First-principles data

compound & symmetry & case & lab value & method & result \\
\hline
antifluorite Rh2P & - & - & superconducting temperature = 1.3 K (C1) & r2SCAN meta-GGA & electron-phonon coupling strength 0.18; relative contribution of the three lowest phonon branches to λ 60 %; SC transition temperature (Tc) 0.00 K; superconducting critical temperature Tc (anisotropic calculation) 0.00 K; electronic heat capacity coefficient renormalised by electron-phonon coupling 2.5 mJ/(K² mol of formula units); N(EF) for both spins 0.30 per eV per atom \\
Sc2NiRu & Fm-3m & gap: HSE06, wavelength: 365, period: 100, width: 30, height: 150 & - & r2SCAN, with independent particles & n (film, λ = 365 nm) 3.37; imaginary part of the film's refractive index at 365 nm 2.07 \\